First-principles data

beta-Al₁₂Mg₁₇
functional: r2SCAN
enthalpy of formation: -0.02 eV per atom
expt.: formation enthalpy = -110 kJ/mol (α-Mn type)